Computed values

Compound; Space group; Method; Result
Ca2NiPd3Sb4; P-4m2; r2SCAN meta-GGA; "energy above the convex hull 72 meV/atom; cohesive energy 3.80 eV atom⁻¹; density of states at the Fermi level 0.46 per eV per atom; γ_bare 10.8 mJ/(mol K²); D_calc 7.12 g/cc; formation energy E_f calculated with spin–orbit coupling (SOC) -0.668 eV atom⁻¹"
La6Si2PBr3; C2/m, monoclinic; r²SCAN+rVV10; "energy above the convex hull 0.0 meV/atom; cohesive energy 5.09 eV atom⁻¹; density of states at the Fermi level 0.47 per eV per atom; γ_bare 13.3 mJ/(mol K²); D_calc 5.41 g/cc"